Simulation summary

MgSnAl4O8 in #12
functional: SevenNet-l3i5 (machine-learned potential)
cell volume: 302.2 Å³
number of atoms in the cell: 28

Ca2SrBr6 in #189
functional: WC
unit cell volume (9 atoms): 246.1 Å³
volume per atom: 27.35 Å³

TlCa15ScSi7O32 in #6
functional: PBE0
unit cell volume (Z = 1): 775.0 Å³

9R-barium ruthenate
functional: HSE06
conventional cell volume (hexagonal axes): 609.3 Å³
number of formula units Z: 9

IrSbS in #29
functional: vdW-DF3-opt2
unit cell volume: 224.4 Å³
number of atoms in the cell: 12

RbAuF2 in R-3m
functional: r2SCAN
volume of the unit cell (hexagonal axes, 12 atoms): 310.9 Å³

Bi2SbS4 in Imma
functional: PET-OMat-S (machine-learned potential)
volume of the unit cell (Z = 4): 759.4 Å³

In3Ga2Al2P7 in I-4m2
functional: GFN1-xTB (tight binding)
unit cell volume: 660.5 Å³
number of formula units Z: 2